Simulation summary

With r²SCAN+rVV10, we obtain for Sc3CPb (Pm-3m) a density of electronic states g(E) within roughly 0.2 eV on either side of the Fermi level of 0.484 states/eV per atom. Calculations on Rh2CuGa (Fm-3m) (using the Rh2CuSn cell parameters) with DFT-LDA yield a density of electronic states g(E) within roughly 0.2 eV on either side of the Fermi level of 1.105 states/eV per atom and a mean Fermi velocity ⟨vF⟩ of 3.191 10⁵ m/s. With DFT (PBEsol), we obtain for ordered Hf1.5Ti2.5Zn (Amm2) a density of electronic states g(E) within roughly 0.2 eV on either side of the Fermi level of 1.187 states/eV per atom. Calculations on ordered Sc3Te0.5Se0.5 (Amm2) (+3% isotropic strain within the (001) plane) with AM05 (remark: doubtful: the average over energy may be far from the value at the Fermi level itself, and can even change the other way) yield a density of electronic states g(E) within roughly 0.2 eV on either side of the Fermi level of 1.273 states/eV per atom. Calculations on the (0001) facet of Ta2Mo3 (R-3m) (slab thickness = 13.9 Å) with AM05 yield a density of electronic states g(E) within roughly 0.2 eV on either side of the Fermi level of 0.786 states/eV per atom. Calculations on ZnIn2 (Cmmm) (using the MgIn2 cell parameters) with HISS yield a density of electronic states g(E) within roughly 0.2 eV on either side of the Fermi level of 0.374 states/eV per atom. With rMS-RPBEl, we obtain for Hf2TiCN2 (Imm2) a density of electronic states g(E) within roughly 0.2 eV on either side of the Fermi level of 0.301 states/eV per atom. With DFT-LDA, we obtain for HfWGa4 (F-43m) a density of electronic states g(E) within roughly 0.2 eV on either side of the Fermi level of 0.632 states/eV per atom. With r2SCAN meta-GGA, we obtain for the (100) facet of SrNi2Si (Pmmn) (slab thickness = 4.0 Å) a density of electronic states g(E) within roughly 0.2 eV on either side of the Fermi level of 0.399 states/eV per atom. With mBEEF, we obtain for ordered BaZn0.5Cd0.5 (P4/mmm) a density of electronic states g(E) within roughly 0.2 eV on either side of the Fermi level of 0.779 states/eV per atom and a mean Fermi velocity ⟨vF⟩ of 5.259 10⁵ m/s. With DFT (PBEsol), we obtain for AuInBi (P3m1) (remark: doubtful) a density of electronic states g(E) within roughly 0.2 eV on either side of the Fermi level of 0.402 states/eV per atom. Calculations on the (11-20) facet of WCoNi2Si5 (P3m1) (slab thickness = 5.6 Å) with EV93 yield a density of electronic states g(E) within roughly 0.2 eV on either side of the Fermi level of 0.578 states/eV per atom. With vdW-DF-cx, we obtain for In2Te (R-3m) (under an applied pressure of 6 GPa) a density of electronic states g(E) within roughly 0.2 eV on either side of the Fermi level of 0.337 states/eV per atom. With SOGGA11, we obtain for CeRhIn (P-62m) a density of electronic states g(E) within roughly 0.2 eV on either side of the Fermi level of 1.485 states/eV per atom. Calculations on Na2Li2MoO4 (C2/m) with DFT (PBEsol) yield a density of electronic states g(E) within roughly 0.2 eV on either side of the Fermi level of 0.365 states/eV per atom, a spin polarisation near the Fermi level of 97.39 % and a maximum site-projected spin moment of 1.184 μB. Calculations on Mo3S4Se2 (P3m1) with r²SCAN+rVV10 yield a density of electronic states g(E) within roughly 0.2 eV on either side of the Fermi level of 0.433 states/eV per atom.